DFT results

formula & space group & functional & result \\
\hline
hexagonal ZrZnAl & No. 187 & DFT (r2SCAN) & principal EFG component V_zz at the Zr site -11.6 ×10²¹ V/m²; Zr quadrupolar asymmetry parameter η_Q 0.00; magnitude of e²qQ/h at the Zr site 49.3 MHz; frequency of the uppermost Zr NQR line 14.8 MHz; principal EFG component V_zz at the Zn site 3.51 ×10²¹ V/m²; Zn quadrupolar asymmetry parameter η_Q 0.00 \\
orthorhombic C3H8CoN2O6 & No. 19 & r2SCAN+U+rVV10 & principal EFG component V_zz at the Co site 10.6 ×10²¹ V/m²; Co quadrupolar asymmetry parameter η_Q 0.21; magnitude of e²qQ/h at the Co site 108 MHz; frequency of the uppermost Co NQR line 22.9 MHz \\
triclinic C10H10BrClN2OS & No. 2 & r2SCAN+rVV10 & principal EFG component V_zz at the Cl site 33.8 ×10²¹ V/m²; Cl quadrupolar asymmetry parameter η_Q 0.00; magnitude of e²qQ/h at the Cl site 66.7 MHz; frequency of the uppermost Cl NQR line 33.4 MHz \\
orthorhombic BaSrAgIn & No. 38 & DFT (r2SCAN) & principal EFG component V_zz at the Ba site 3.88 ×10²¹ V/m²; Ba quadrupolar asymmetry parameter η_Q 0.61; magnitude of e²qQ/h at the Ba site 22.1 MHz; frequency of the uppermost Ba NQR line 11.7 MHz; principal EFG component V_zz at the Sr site 5.20 ×10²¹ V/m²; Sr quadrupolar asymmetry parameter η_Q 0.21 \\
orthorhombic Sc2ZrZn2 & No. 63 & DFT (r2SCAN) & principal EFG component V_zz at the Zr site 3.45 ×10²¹ V/m²; Zr quadrupolar asymmetry parameter η_Q 0.44; magnitude of e²qQ/h at the Zr site 14.7 MHz; frequency of the uppermost Zr NQR line 4.25 MHz \\
tetragonal VFe2Ir & No. 123 & DFT (r2SCAN) & principal EFG component V_zz at the V site 1.19 ×10²¹ V/m²; V quadrupolar asymmetry parameter η_Q 0.00; magnitude of e²qQ/h at the V site 1.50 MHz; frequency of the uppermost V NQR line 0.322 MHz; principal EFG component V_zz at the Fe site 0.72 ×10²¹ V/m² \\
AgBiSe2 & Fdd2 & r2SCAN+rVV10 & principal EFG component V_zz at the Se site 14.8 ×10²¹ V/m²; Se quadrupolar asymmetry parameter η_Q 0.82 \\
monoclinic GaSi3C3N & No. 6 & DFT (r2SCAN) & principal EFG component V_zz at the Ga site 7.99 ×10²¹ V/m²; Ga quadrupolar asymmetry parameter η_Q 0.90; magnitude of e²qQ/h at the Ga site 33.0 MHz; frequency of the uppermost Ga NQR line 18.6 MHz; principal EFG component V_zz at the N site 0.96 ×10²¹ V/m²; N quadrupolar asymmetry parameter η_Q 0.97 \\
tetragonal Ti2CuZn & No. 123 & DFT (r2SCAN) & principal EFG component V_zz at the Ti site 1.98 ×10²¹ V/m²; Ti quadrupolar asymmetry parameter η_Q 0.17; magnitude of e²qQ/h at the Ti site 11.8 MHz; frequency of the uppermost Ti NQR line 2.53 MHz; principal EFG component V_zz at the Cu site -2.61 ×10²¹ V/m²; Cu quadrupolar asymmetry parameter η_Q 0.00 \\
rhombohedral W2Cr3Mn & No. 166 & DFT (r2SCAN) & principal EFG component V_zz at the W site 3.30 ×10²¹ V/m²; W quadrupolar asymmetry parameter η_Q 0.18; principal EFG component V_zz at the Cr site 2.51 ×10²¹ V/m²; Cr quadrupolar asymmetry parameter η_Q 0.28; magnitude of e²qQ/h at the Cr site 9.11 MHz; frequency of the uppermost Cr NQR line 4.61 MHz \\
orthorhombic CrH2C4PO4 & No. 64 & r2SCAN+rVV10 & principal EFG component V_zz at the Cr site -7.22 ×10²¹ V/m²; Cr quadrupolar asymmetry parameter η_Q 0.54; magnitude of e²qQ/h at the Cr site 26.2 MHz; frequency of the uppermost Cr NQR line 13.7 MHz; principal EFG component V_zz at the P site -4.58 ×10²¹ V/m²; P quadrupolar asymmetry parameter η_Q 0.36 \\
monoclinic NaYbFeO3 & No. 12 & r2SCAN+U & principal EFG component V_zz at the Na site 0.42 ×10²¹ V/m²; Na quadrupolar asymmetry parameter η_Q 0.38; magnitude of e²qQ/h at the Na site 1.05 MHz; frequency of the uppermost Na NQR line 0.536 MHz; principal EFG component V_zz at the Fe site 9.97 ×10²¹ V/m²; Fe quadrupolar asymmetry parameter η_Q 0.33 \\